{"formula": "tetragonal SrNi2B2N", "sg": "I4/mmm, No. 139", "xc": "MS2", "unit cell volume [Å³]": 134.1, "number of formula units Z": 2, "volume per atom [Å³]": 11.18}
{"formula": "FeCo3Ga2", "sg": "P4/mmm", "xc": "r2SCAN", "unit cell volume (Z = 1) [Å³]": 69.72}